First-principles data

When Ni6IrZn (#123) is calculated with DFT-r2SCAN, the magnetization M is 0.6 μB per atom.
We ran r²SCAN+rVV10 on La2RuZn2Si3 (#38) and found that its magnetization M is 0.0 μB per atom.
We ran DFT-r2SCAN on Ta3Co2Au3 (#10) and found that its magnetization M is 0.0 μB per atom.
When NiPtSbO6 (P42nm) is calculated with r²SCAN+U, the magnetization M is 0.3 μB per atom.